Simulation summary

Within derived from the RPA on formation and cohesion (on PBEsol's orbitals), CaMgVN3 (Cc) is found to have a RPA formation energy per N atom of -2.08 eV.